Q: What does r2SCAN+rVV10 shifted to the HSE06 gap give for La3Ag3Bi4 (space group I-43d)?
A: The refractive index at long wavelengths is 4.78, the electronic permittivity is 22.8, the refractive index at 589 nm is 4.81, the onset of direct absorption at 1 per μm is 1.01 eV, the calculated onset above band gap is 0.26 eV and the onset of direct absorption at 10 per μm is 1.31 eV.

Q: What does r2SCAN shifted to the HSE06 gap give for CaPtO3 (space group R-3)?
A: The refractive index at long wavelengths is 2.24, the electronic permittivity is 5.01, the refractive index at 589 nm is 2.33, the birefringence at long wavelengths is 0.177, the birefringence at 589 nm is 0.206 and the Abbe number is 18.